Computed values

Calculations on PaAs(100) (Fm-3m) grown on BaTiO₃(100) (Amm2) with r²SCAN+rVV10 (remark: this method failed a lab check: work of separation) yield a work of separation of 2.46 J/m².
With r²SCAN+rVV10, we obtain for HeAs2O3 (Fd-3m) a field gradient Vzz (He) of -0.023 ×10²¹ V/m², a field gradient's asymmetry (He) of 0.00, a field gradient Vzz (As) of -29.1 ×10²¹ V/m², a field gradient's asymmetry (As) of 0.00, a quadrupole coupling size (As) of 219 MHz and a highest NQR line (As) of 110 MHz.
Calculations on MgNOSc (P4/mmm, tetragonal) (at 12 GPa) with r²SCAN yield a calculated band gap of 1.18 eV.
With WC, we obtain for TiCo2Ni (P4/mmm) a density of states within about 0.2 eV of the Fermi level of 0.853 states/eV per atom, a mean Fermi velocity of 2.523 10⁵ m/s, a spin polarisation near the Fermi level of -66.39 % and a largest spin moment on one atom of 0.945 μB.
With r²SCAN with HSE06 band edges, we obtain for a substitutional C impurity at the N site in BaN₂Zr (P4/nmm, tetragonal) (site 2a at 0.75 0.25 0, in the growth that favours it most) a formation energy with Fermi level at valence band top (charge 0) of 2.12 eV and a formation energy with Fermi level at valence band top (charge -1) of 2.72 eV.
With r²SCAN+rVV10, we obtain for Al₃C₂MgN (P6₃/mmc, hexagonal) a calculated band gap of 2.53 eV.
With r²SCAN + spin-orbit coupling, we obtain for Y4CoPt3 (Pmm2) an orbital moments (spins along b, Co) of 0.060 μB and an orbital moments (spins along c, Co) of 0.082 μB.
Calculations on GeO₆Pt₂ (C2/m, monoclinic) with TM (remark: doubtful: it includes the strain energy of another functional's geometry) yield an energy of formation of -0.91 eV/atom.
Calculations on In-doped Y₃Si₅(0001)/Si(111) interface (In on Si site) (1.3×10¹⁴ per cm²) with r²SCAN (remark: a nearly equal site gives another shift; an idealized interface; this method failed its lab check) yield an electron barrier of 0.30 eV and a hole barrier of 0.48 eV.
Calculations on an interstitial H atom in lanthanum aluminium oxide (Cmcm, orthorhombic) (in the growth that favours it most) with r²SCAN with HSE06 band edges yield a formation energy with Fermi level at valence band top (charge +1) of -2.09 eV, a formation energy with Fermi level at valence band top (charge 0) of 2.86 eV and a formation energy with Fermi level at valence band top (charge -1) of 5.83 eV.
Calculations on CCdFO₃Rb (P-6c2, hexagonal) with r²SCAN shifted to the HSE06 gap yield a refractive index at 589 nm (across c) of 1.65 and a refractive index at 589 nm (along c) of 1.53.
With r²SCAN, we obtain for Mn₂NZn (P6₃/mmc, hexagonal) (no spin) a volume of 10.6 Å³/atom.
Calculations on Ba₂CdMg₃ (P6₃/mmc, hexagonal) with r²SCAN yield a field gradient Vzz (Ba) of 2.17 ×10²¹ V/m², a field gradient's asymmetry (Ba) of 0.00, a quadrupole coupling size (Ba) of 12.4 MHz, a highest NQR line (Ba) of 6.18 MHz, a field gradient Vzz (Mg) of -0.06 ×10²¹ V/m² and a field gradient's asymmetry (Mg) of 0.49.
With r²SCAN, we obtain for AlHfSc (I4mm, tetragonal) a volume of 20.5 Å³/atom.
With r²SCAN, we obtain for spinel MgO₄Rh₂ a density of 6.26 g/cm³, an energy above competing phases of -7 meV/atom and a cohesive energy of 4.91 eV/atom.
With HSE06, we obtain for Zr4AuInN2 (P-6m2) an energy of formation of -1.18 eV/atom.